Simulation summary

NaCu2RuCl8 (P-1, triclinic)
functional: r²SCAN+rVV10
theoretical band gap: 0.1 eV

SrMgFe(PO4)2 (P-1, triclinic)
functional: r²SCAN+U
volume: 12 Å³ per atom

Mg2IrCu (Fm-3m, cubic)
functional: DFT-r2SCAN
elastic constant (C11): 118 GPa
elastic constant (C12): 113 GPa
elastic constant (C44): 88.0 GPa

Sr2AgRuO6 (R3, rhombohedral)
functional: DFT-r2SCAN
mean Bader basin volume (Ag): 14.0 Å³
mean Bader basin volume (Sr): 16.2 Å³
mean Bader basin volume (Ru): 9.4 Å³
mean Bader basin volume (O): 12.7 Å³

CsTlTiI6 (P312, trigonal)
functional: r²SCAN+rVV10
energy above hull: 110 meV/atom
cohesive energy: 2.82 eV/atom
density: 4.42 g/cm³
formation energy with spin-orbit coupling: -0.933 eV/atom

NiCoS4 (P2_1/c, monoclinic)
functional: DFT-r2SCAN
bulk modulus: 104 GPa

Na2CdZn3AlGaO8 (P1, triclinic)
functional: DFT-r2SCAN
lowest optical phonon at the zone centre (negative if imaginary): 82.06 cm⁻¹
mean electronic relative permittivity: 3.458
long-wavelength refractive index (mean over directions): 1.859

YCrS3 (Pnma, orthorhombic)
functional: DFT-r2SCAN
magnetisation: 0.37 T

Cu8Sn (I4/mmm)
functional: DFT-r2SCAN
formation energy: 0.0 eV per atom

FeSn2F6 (P21/c), 119Sn Mössbauer spectrum
functional: DFT-r2SCAN
isomer shift against CaSnO3 or SnO2 (Sn): 3.38 mm/s
quadrupole splitting (Sn): 1.97 mm/s
field gradient Vzz (Sn): -23.7 ×10²¹ V/m²
field gradient's asymmetry (Sn): 0.09

In5AlAs6 (P3m1, trigonal)
functional: HISS
volume: 27 Å³ per atom

ScI3 (R-3, rhombohedral), magnesium-on-scandium substitution
functional: r²SCAN+rVV10 with HSE06 band edges
remark: further charges may be stable
emission width at 300 K (electron capture at charge 0): 0.47 eV

Ba2Mg4AgGe3 (P-4m2, tetragonal)
functional: DFT-r2SCAN
electrons per atom (filled shells, Ba 5p): 6.0
band centre from the Fermi level (filled shells, Ba 5p): -13.83 eV
electrons per atom (filled shells, Ag 4d): 9.9
band centre from the Fermi level (filled shells, Ag 4d): -5.44 eV
electrons per atom (filled shells, Ge 4s): 1.7
band centre from the Fermi level (filled shells, Ge 4s): -8.14 eV

Sr2Be2O3Te (P-6)
functional: the study of doping limits (r²SCAN, against HSE06's band edges)
p-type doping limit above the valence-band top: -0.10 eV

CaBi2 (Cmcm)
functional: r²SCAN+SOC
remark: The undoped crystal's own electrons and holes change the coefficient by 10 μV/K or more up to 10²¹ per cm³ at 300 K, up to 10²¹ at 600 K and up to 10²¹ at 900 K, and the second set's often at heavier doping and lower temperature too. Those values, of which some even have their sign reversed, hang on the overlap, and on giving electrons and holes the same relaxation time. r2SCAN can close a real gap
undoped Seebeck coefficient (300 K): -20 μV/K
undoped Seebeck coefficient (600 K): -32 μV/K
undoped Seebeck coefficient (900 K): -36 μV/K

Bi2Te (I4_1/amd, tetragonal)
functional: DFT-HSE06
theoretical band gap with spin-orbit coupling: 0.00 eV

Pb4Zr3TiO12 (P1, triclinic), aluminum-on-zirconium substitution, Wyckoff position 1a at (0.14, 0.69, 0.37), chemical potentials most favourable to the defect
functional: r²SCAN with HSE06 band edges
remark: further charges may be stable
formation energy with Fermi level at valence band top (charge +3): -0.19 eV
formation energy with Fermi level at valence band top (charge +2): 0.38 eV
formation energy with Fermi level at valence band top (charge +1): 0.91 eV
formation energy with Fermi level at valence band top (charge -1): 1.95 eV

Sc2FeCo3 (R-3m, rhombohedral), (0001) biaxial strain, ε = +0.8%
functional: DFT (LDA)
net magnetic moment: 0.4 μB per atom

Ca0.35Ba0.65WO4 (C2/c, monoclinic), disordered solid solution
functional: DFT-HSE06
gaps to the conduction edge at other points (zone-boundary point k = (0, 0, 1)): 6.16 eV
gaps to the conduction edge at other points (near k = (0.4, 0.37, 1)): 6.23 eV
gaps to the conduction edge at other points (near k = (0.3, 0.06, 1)): 6.33 eV

amorphous Sn0.52Zn0.48O1.52
functional: r²SCAN+rVV10
remark: a learned potential made the glass
harmonic heat capacity (500 K): 0.483 J/(g K)
harmonic heat capacity (600 K): 0.497 J/(g K)

NiAlSi (R-3m, rhombohedral)
functional: DFT-r2SCAN
mean interband ε2 from 800 to 2500 nm: 23

La2NbO5 (P4mm, tetragonal)
functional: DFT-r2SCAN
density: 5.17 g/cm³
energy above competing phases: 215 meV/atom
cohesive energy: 6.82 eV/atom
states at Fermi level: 0.17 per eV per atom

Fr2NaLuCl6 (Fm-3m, cubic)
functional: r²SCAN+rVV10
mean electron effective mass: 1.50 electron masses

RbAgSe4 (P2_12_12_1, orthorhombic), missing selenium atom, Wyckoff position 4a at (0.13, 0.68, 0.62), chemical potentials most favourable to the defect
functional: r²SCAN+rVV10 with HSE06 band edges
remark: further charges may be stable
formation energy with Fermi level at valence band top (charge 0): 0.86 eV
formation energy with Fermi level at valence band top (charge -1): 2.34 eV
formation energy with Fermi level at valence band top (charge -2): 4.01 eV

VMnCo2 (P4/mmm, tetragonal)
functional: DFT-r2SCAN
plasma frequency: 4.01 eV
rms Fermi velocity: 3.78 ×10⁵ m/s
resistivity times mean free path: 13.3 ×10⁻¹⁶ Ω m²
lowest plasma frequency: 3.88 eV
highest plasma frequency: 4.26 eV
resistivity times mean free path along best axis: 11.4 ×10⁻¹⁶ Ω m²

cubic CdS (110) with a tetragonal InGaAs2 (100) [zincblende (110)] overlayer
functional: r²SCAN+rVV10
work of separation: 1.31 J/m²
shortest distance across: 2.54 Å
interface dipole: -0.33 eV

Sc2InF7 (Cmmm), neutral F interstitial, 30-atom cell, from the pure elements
functional: SevenNet-0 (machine-learned potential)
formation energy: -2.5 eV

RbAg2Ca2F7 (C2/m, monoclinic)
functional: DFT-r2SCAN
energy above hull: 72 meV/atom
cohesive energy: 4.33 eV/atom
density: 4.31 g/cm³

film of triclinic Te3SeO8 (001) on hexagonal AlN (10-10)
functional: r²SCAN+rVV10 with HSE06 band edges
valence offset (film less substrate): 0.13 eV
conduction offset (film less substrate): -1.60 eV

cubic BaF2 (111) with a cubic ScAl3 (111) overlayer
functional: r²SCAN+rVV10
shortest distance across: 1.94 Å
interface dipole: 2.03 eV

VPd6Cu2 (C2/m, monoclinic)
functional: DFT-r2SCAN
plasma frequency: 2.53 eV
rms Fermi velocity: 2.35 ×10⁵ m/s
resistivity times mean free path: 20.3 ×10⁻¹⁶ Ω m²
lowest plasma frequency: 2.15 eV
highest plasma frequency: 2.87 eV
resistivity times mean free path along best axis: 16.9 ×10⁻¹⁶ Ω m²

V5Au (Cmmm)
functional: DFT-HSE06
lowest optical phonon at the zone centre (negative if imaginary): 125.4 cm⁻¹